First-principles data

We ran r2SCAN on CaTaAs2F13 [P1] and found that its magnetic moment is 0.00 μB/formula unit. We ran r2SCAN+rVV10 on Pb4TeBr6 [Imm2] and found that its magnetic moment is 0.00 μB/formula unit. We ran PBEsol on TiPtCuAu [I-4m2] and found that its magnetic moment is 0.33 μB/formula unit. We ran r2SCAN on Li7O3 [P6_3/mmc] and found that its magnetic moment is 0.00 μB/formula unit.